Calculated properties

| compound | space group | case | theory | remark | result |
|---|---|---|---|---|---|
| hexagonal In3PdSc3Ge2 | No. 189 | - | r²SCAN | - | average QTAIM atomic volume of Sc 12.7 Å3; average QTAIM atomic volume of Pd 22.3 Å3; average QTAIM atomic volume of In 21.9 Å3; average QTAIM atomic volume of Ge 27.1 Å3 |
| tetragonal Co2YSb2 | No. 139 | - | HSE12s | - | total magnetic moment per atom 0.64 μ_B/atom |
| GdCd3 | P63/mmc | - | r²SCAN | - | slope of ln(magnetic moment) vs. ln(volume) 0.04; bulk modulus of elasticity 60.7 GPa |
| orthorhombic WY3C3 | No. 63 | - | r²SCAN | - | average QTAIM atomic volume of Y 14.9 Å3; average QTAIM atomic volume of W 21.9 Å3; average QTAIM atomic volume of C 18.0 Å3 |
| CoNi3Cu2 | P3m1 | - | GGA-PBEsol | - | lowest zone-centre optic mode frequency (negative when imaginary) 71.29 cm⁻¹ |
| monoclinic Ta3NdO9 | No. 11 | - | r²SCAN | - | bulk modulus B 146 GPa |
| monoclinic W2ErLiO8 | No. 13 | - | r²SCAN | - | number of electrons in occupied 5d states per Er atom 1.1; normalized first moment of the occupied Er 5d projected density of states about the VBM -2.98 eV; number of electrons in occupied 5d states per W atom 3.0; normalized first moment of the occupied W 5d projected density of states about the VBM -3.90 eV; number of electrons in occupied 2p states per O atom 4.8; normalized first moment of the occupied O 2p projected density of states about the VBM -2.16 eV |
| tetragonal Sn2Cu6Ba | No. 123 | - | r²SCAN | - | V/N 18.5 Å^3/atom |
| orthorhombic Rb2Te3 | No. 62 | Te-site Se, site 4c at 0.01 0.25 0.7, in the growth that favours it most | r2SCAN+rVV10 with HSE06 band edges | - | charge-state 0 formation energy (E_F at the VB maximum) 0.10 eV; charge-state -1 formation energy (E_F at the VB maximum) 1.66 eV; charge-state -2 formation energy (E_F at the VB maximum) 2.65 eV |
| Y2AlSi3 | Fmmm | - | r²SCAN | - | mean Bader charge on yttrium atoms 1.58 e; mean Bader charge on aluminum atoms 1.14 e; mean Bader charge on silicon atoms -1.43 e |
| PtAu2F6 | P21/c | - | r2SCAN+rVV10 | - | V/N 14.2 Å^3/atom |
| SnSiGe2 | R3m | at 0.5 GPa | GGA-PBEsol | - | density of electronic states g(E) within roughly 0.2 eV on either side of the Fermi level 0.057 states/eV per atom |
| monoclinic V2CaO4 | No. 14 | - | r2SCAN+U | - | elastic modulus c11 316 GPa; elastic modulus c12 123 GPa; elastic modulus c13 98.7 GPa; elastic modulus c22 344 GPa; elastic modulus c23 118 GPa; elastic modulus c33 317 GPa |
| cubic InAuCuPd | No. 216 | - | r²SCAN | - | DOS at E_F 0.32 per eV per atom |
| VWNi6 | P4/mmm | - | r²SCAN | - | volumetric mass density 10.86 g/cc; ΔE vs. competing phases 11 meV per atom; atomization energy per atom 5.19 eV per atom; total density of states (TDOS) at E_F 0.54 per eV per atom |
| zinc-blende GeSi | F-43m | Ni on Ge's site, in the growth that favours it most | r2SCAN with HSE06 band edges | further charges may be stable | charge-state 0 formation energy (E_F at the VB maximum) 2.36 eV; charge-state -1 formation energy (E_F at the VB maximum) 2.90 eV; charge-state -2 formation energy (E_F at the VB maximum) 3.79 eV; charge-state -3 formation energy (E_F at the VB maximum) 5.17 eV; charge-state -4 formation energy (E_F at the VB maximum) 6.97 eV |